Computed values

crystal, space group, case, method, remark, result
V5RhPt4, P4/mmm, -, HSE12s, -, density of states within about 0.2 eV of the Fermi energy 0.572 states/eV per atom
LiSmSn₂, Cmcm, -, r2SCAN meta-GGA, -, imaginary part of the interband dielectric function at 0.5 eV 52; imaginary part of the interband dielectric function at 0.75 eV 35; imaginary part of the interband dielectric function at 1 eV 30; imaginary part of the interband dielectric function at 1.25 eV 29; imaginary part of the interband dielectric function at 1.5 eV 24; imaginary part of the interband dielectric function at 2 eV 19
AlTa₂Te₄, P2₁/c, -, r²SCAN+rVV10, -, Al 3p orbital occupancy per atom 2.2; Ta 5d orbital occupancy per atom 4.1; Ta 5d-band center vs. EF (occupied states) -2.29 eV; Te 5s orbital occupancy per atom 1.8; Te 5s-band center vs. EF (occupied states) -11.25 eV; Te 5p orbital occupancy per atom 4.2
Mg₈ZnN₆, P6₃/mcm, -, r2SCAN meta-GGA, -, calculated direct gap Eg^dir 1.53 eV
Al₂Ti₂O₇, C2/c, P = 6 GPa, DFT (PBEsol), -, volume 11.2 Å³/atom
C₂₈H₁₄I₂N₄, P1̄, -, r²SCAN-L, doubtful: the gap is so narrow that the bands may be crossed or inverted, calculated lowest direct bandgap 0.163 eV
YCo₂RuC, P4/mmm, -, r2SCAN meta-GGA, -, shear modulus 89.2 GPa; Young's modulus 228 GPa; Poisson coefficient 0.28; density ρ 8.27 g/cm3; bulk modulus 171 GPa; Ranganathan–Ostoja-Starzewski anisotropy index 0.27
NbNiTe5, Cmcm, -, r²SCAN+rVV10, -, "resistivity × MFP, worst axis 115 ×10⁻¹⁶ Ω m²"
Sr₂Ni₃, P3̄m1, -, r2SCAN meta-GGA, -, frequency of the lowest Γ-point optical mode (negative values denote imaginary frequencies) 47.83 cm-1
CaLaGa₃S₇, P2₁, -, r2SCAN meta-GGA, -, powder SHG coefficient 2.31 pm/V; maximum SHG coefficient d for parallel pump and harmonic polarizations 3.21 pm/V; nonlinear optical Miller delta δM 0.030 pm/V
CsIrS₂, R3̄m, -, DFT (PBEsol), -, volume 25.2 Å³/atom
ordered AgAlTe₁.₅S₀.₅, C2, valence-band holes, HSE06 + SOC, -, thermopower S with 1e+18 carriers/cm³ at 300 K 418 μV K⁻¹; thermopower S with 1e+19 carriers/cm³ at 300 K 232 μV K⁻¹; thermopower S with 1e+20 carriers/cm³ at 300 K 104 μV K⁻¹; thermopower S with 1e+21 carriers/cm³ at 300 K 78 μV K⁻¹
Fr₃TcO₃, P2₁/m, -, r²SCAN+rVV10, -, energy above the ground-state hull 0.0 meV/atom; density ρ 6.98 g/cm3; formation energy E_f calculated with spin–orbit coupling (SOC) -1.491 eV per atom
V₂Mo₂O₁₁, C2, -, r²SCAN+U, -, density ρ 3.59 g/cm3
TiWCo₄Ni₂, Pmm2, -, r2SCAN meta-GGA, -, net magnetic moment μ 0.22 Bohr magnetons per atom
LaZnAl, Imma, -, r2SCAN meta-GGA, -, La 5d orbital occupancy per atom 2.6; La 5d-band center vs. EF (occupied states) -1.93 eV; La 4f orbital occupancy per atom 0.2; La 4f-band center vs. EF (occupied states) -1.20 eV; Zn 3d orbital occupancy per atom 9.9; Zn 3d-band center vs. EF (occupied states) -7.23 eV